Q: What does r2SCAN give for tetragonal ThFeAsN [P4/nmm]?
A: The Th RMS displacement per axis at 0 K is 0.028 angstrom, the Fe RMS displacement per axis at 0 K is 0.046 angstrom, the As RMS displacement per axis at 0 K is 0.042 angstrom and the N RMS displacement per axis at 0 K is 0.054 angstrom.

Task: estimate the r2SCAN result for chalcopyrite ZnGeN2.
Answer: Zn RMS displacement per axis at 0 K 0.040 angstrom, Ge RMS displacement per axis at 0 K 0.033 angstrom and N RMS displacement per axis at 0 K 0.049 angstrom

Q: What does r2SCAN+rVV10 give for Sr2CaSe3 [Immm]?
A: The Sr RMS displacement per axis at 0 K is 0.042 angstrom, the Ca RMS displacement per axis at 0 K is 0.053 angstrom and the Se RMS displacement per axis at 0 K is 0.044 angstrom.

Task: estimate the r2SCAN result for hexagonal Tb3Mn3Ga2Si [P-62m].
Answer: Tb RMS displacement per axis at 0 K 0.035 angstrom, Mn RMS displacement per axis at 0 K 0.047 angstrom, Ga RMS displacement per axis at 0 K 0.042 angstrom and Si RMS displacement per axis at 0 K 0.053 angstrom

Task: estimate the r2SCAN+U result for triclinic LiMn(CO3)2 [P-1].
Answer: Li RMS displacement per axis at 0 K 0.098 angstrom, Mn RMS displacement per axis at 0 K 0.040 angstrom, C RMS displacement per axis at 0 K 0.050 angstrom and O RMS displacement per axis at 0 K 0.057 angstrom

Task: estimate the r2SCAN+rVV10 result for triclinic TlRe3Se4Cl2 [P-1].
Answer: Tl RMS displacement per axis at 0 K 0.051 angstrom, Re RMS displacement per axis at 0 K 0.027 angstrom, Se RMS displacement per axis at 0 K 0.040 angstrom and Cl RMS displacement per axis at 0 K 0.058 angstrom

Task: estimate the r2SCAN+U result for rhombohedral Mg2NbMoO6 [R3].
Answer: Mg RMS displacement per axis at 0 K 0.051 angstrom, Nb RMS displacement per axis at 0 K 0.031 angstrom, Mo RMS displacement per axis at 0 K 0.031 angstrom and O RMS displacement per axis at 0 K 0.054 angstrom

Q: What does r2SCAN give for BiCuO3 [Pnma]?
A: The Bi RMS displacement per axis at 0 K is 0.031 angstrom, the Cu RMS displacement per axis at 0 K is 0.038 angstrom and the O RMS displacement per axis at 0 K is 0.060 angstrom.

Q: What does r2SCAN give for Y2MnS4 [Fd-3m]?
A: The Y RMS displacement per axis at 0 K is 0.041 angstrom, the Mn RMS displacement per axis at 0 K is 0.049 angstrom and the S RMS displacement per axis at 0 K is 0.052 angstrom.

Task: estimate the r2SCAN+rVV10 result for tetragonal BaGaAlTe4 [P4/nbm].
Answer: Ba RMS displacement per axis at 0 K 0.044 angstrom, Ga RMS displacement per axis at 0 K 0.046 angstrom, Al RMS displacement per axis at 0 K 0.055 angstrom and Te RMS displacement per axis at 0 K 0.042 angstrom

Q: What does r2SCAN give for B20 FeSi?
A: The Fe RMS displacement per axis at 0 K is 0.037 angstrom and the Si RMS displacement per axis at 0 K is 0.046 angstrom.

Task: estimate the r2SCAN result for LaPS [Pnma].
Answer: La RMS displacement per axis at 0 K 0.035 angstrom, P RMS displacement per axis at 0 K 0.051 angstrom and S RMS displacement per axis at 0 K 0.051 angstrom